Simulation summary

| compound | symmetry | case | functional | remark | result |
|---|---|---|---|---|---|
| Al2 Ga1 N4 Y1 | Pm | neutral vacant N site (next to 3 Al), 32-site supercell | HSE06 hybrid DFT | doubtful: the result may have an error that comes from the set-up or the analysis | mean outward shift of the defect site's first shell of neighbours 0.152 Å |
| F12 Ga3 K2 Na1 | R-3m | - | r2SCAN meta-GGA | - | nearest neighbours (Ga–F) 1.83 Å; nearest neighbours (Na–F) 2.38 Å; nearest neighbours (K–F) 2.67 Å |
| Sn1 Ti3 | Pm-3m | - | r2SCAN meta-GGA | - | volume 17.9 Å³/atom |
| Ru3 Ta1 | I4/mmm | - | r2SCAN meta-GGA | - | electrons per atom (filled shells, Ta 5d) 3.8; band centre from the Fermi level (filled shells, Ta 5d) -2.93 eV; electrons per atom (filled shells, Ru 4d) 7.2; band centre from the Fermi level (filled shells, Ru 4d) -2.70 eV |
| Mn1 Nb1 O4 | I-4m2 | - | r2SCAN+U | - | wavelength (dip in reflectance) 600 nm; reflectance (dip in reflectance) 14 % |
| O6 Sc3 Zr1 | P2_1/m | - | r2SCAN meta-GGA | - | interband ε2 (0.5 eV) 0.34; interband ε2 (0.75 eV) 0.81; interband ε2 (1 eV) 1.6; interband ε2 (1.25 eV) 3.7; interband ε2 (1.5 eV) 5.1; interband ε2 (2 eV) 3.8 |
| O1 Se2 W1 | P4/mmm | - | r2SCAN meta-GGA | doubtful: the cell and its end members may not have kept one structure | energy of mixing from WO3 and WSe3 in the Pm-3m structure -38.40 meV/atom |
| stibnite Sb2S3 | Pnma | Mg-for-Sb substitution, Wyckoff 4c, x = 0.03, y = 0.25, z = 0.17, in the chemical potential limit that most favors the defect | r2SCAN+rVV10 with HSE06 band edges | - | formation energy with Fermi level at valence band top (charge +1) 0.42 eV; formation energy with Fermi level at valence band top (charge -1) 1.40 eV |
| Ge2 Li1 N3 | Cmc2_1 | temperature: 300 | Boltzmann equation in the hybrid HSE06 | - | mean lattice thermal conductivity at 300 K by the Boltzmann equation in HSE06 48.14 W/(m K); lattice thermal conductivity in its worst direction at 300 K by the Boltzmann equation in HSE06 37.63 W/(m K); ratio of the best direction's lattice thermal conductivity to the worst's at 300 K by the Boltzmann equation in HSE06 1.51; mean width of the phonons, as a share of their frequency, at 300 K by the Boltzmann equation in HSE06 0.50 %; share of the lattice thermal conductivity that is tunnelling between modes at 300 K by the Boltzmann equation in HSE06 0.00 % |
| alpha-quartz SiO2 | P3221 | Ga on Si's site next to interstitial Cu | HSE06 hybrid DFT | the host may rearrange around Ga_Si–Cu_i(-2); the host may rearrange around Cu_i(-1) | binding energy (positive if they attract) (Fermi level at the conduction band's bottom) -0.23 eV |
| NiSi/AlGaAs2 (110) metal-semiconductor junction | - | - | r2SCAN with HSE06 band edges | this method failed a lab check: a barrier's change between two contacts on one III–V crystal; this method failed a lab check: a barrier's change between two nitrides or other such compounds on Si or Ge | electron barrier 0.870 eV; hole barrier 0.869 eV |
| Mg1 Pr1 | Pm-3m | - | r2SCAN meta-GGA | 4f moments left out | magnetic moment 0.00 μB/atom |
| Ag4 Ti1 | Immm | - | EAM (force field) | - | shear modulus (Hill average) 30.20 GPa; Young's modulus (Hill average) 82.35 GPa; Poisson's ratio (Hill average) 0.363; longitudinal speed of sound in a polycrystal 3.913 km/s; transverse speed of sound in a polycrystal 1.813 km/s; elastic Debye temperature 234.9 K |
| Ge3(PO4)F3 | R3 | - | r2SCAN meta-GGA | - | largest electrons' part of the Pockels coefficient 0.32 pm/V |
| CuTaO3 | R-3c | - | r2SCAN meta-GGA | - | density 8.83 g/cm³; energy above competing phases 84 meV/atom; cohesive energy 6.31 eV/atom |
| Cu1 La1 S2 Se1 Sr1 | Cmcm | - | r2SCAN+rVV10 | - | electron density of states mass 0.92 m_e; effective density of conduction states at 300 K 2.2e+19 per cm³; distance to the next conduction band 0.32 eV; hole mass 1.5 m_e; hole density of states mass 2.1 m_e; effective density of valence states at 300 K 7.5e+19 per cm³ |